Simulation summary

- Hf4Co3Al16 intermetallic (P4/mmm, no. 123): r2SCAN meta-GGA absorption of a small sphere in water (400 to 700 nm) 13 μm²/μm³, absorption of a small sphere in water (700 to 1350 nm) 4.3 μm²/μm³
- C12H9Cl5FeN3P3 (P2_1/m, no. 11): r2SCAN+rVV10 electrons per atom (filled shells, Fe 3d) 6.7, band centre from the valence band top (filled shells, Fe 3d) -0.57 eV, electrons per atom (filled shells, C 2p) 2.8, band centre from the valence band top (filled shells, C 2p) -5.07 eV, electrons per atom (filled shells, P 3p) 1.5, band centre from the valence band top (filled shells, P 3p) -7.67 eV